Calculated properties

1. NbWCrMn in F-43m: r²SCAN states at the Fermi level per eV per atom of its element (Nb 4d) 0.24, states at the Fermi level per eV per atom of its element (W 5d) 0.15, states at the Fermi level per eV per atom of its element (Cr 3d) 0.47, states at the Fermi level per eV per atom of its element (Mn 3d) 0.30
2. CoPd4Zn5 in P4/mmm, tetragonal: r²SCAN states at the Fermi level per eV per atom of its element (Co 3d) 0.54, states at the Fermi level per eV per atom of its element (Pd 4d) 0.21, states at the Fermi level per eV per atom of its element (Zn 3d) 0.008